compound, symmetry, theory, remark, magnetic moment [μB/formula unit]
CuSbF6 (copper(I) hexafluoroantimonate), #148, HSE06+D3(BJ), -, 0.00
InCuTeS, #24, r2SCAN+rVV10, -, 0.00
In2ZnBa5, #55, r2SCAN, -, 0.00
Rb2CrSi3O9, P1, r2SCAN, another spin order may be lower, 2.00
Os2BaRb2O7, #139, r2SCAN, -, 0.00
PdK2O2, #71, r2SCAN, -, 0.00
β-lead fluoride, -, HSE06, -, 0.00
HgHf2B2Te, #156, LDA, -, 0.00
GeNb3S6, #193, r2SCAN, -, 0.00
Mn7Pb2O9, #44, r2SCAN+U, the magnetic order is undecided, 5.00
MoO3H, #36, rev-vdW-DF2, -, 0.00
ZnMg2Sr2, #71, r2SCAN, -, 0.00
Ga3Co2Mn, #123, r2SCAN, other calculations of this phase find no net moment, 2.60
CoFeSc4, #123, optPBE-vdW, -, 0.69
LaPtGe3, I4mm, r2SCAN, -, 0.00
Ca8Sr23BaO32, #123, r2SCAN0, -, 0.00
LiNiF3, Pnma, r2SCAN, -, 0.00
Rh2FeO4, #141, r2SCAN+U, -, 0.00
Ni2Ba7O9, #225, r2SCAN+U, -, 0.00
MnTl3O4, #173, r2SCAN+U, -, 2.0
AlZn3Mg12Se16, #160, r2SCAN, -, 0.00
Mn2Pt, I4/mmm, r2SCAN, -, 0.00
Co2CdMgO4, #65, PBEsol+SOC, another spin order may be lower, 5.83
Zr4YO9, #1, r2SCAN, -, 1.00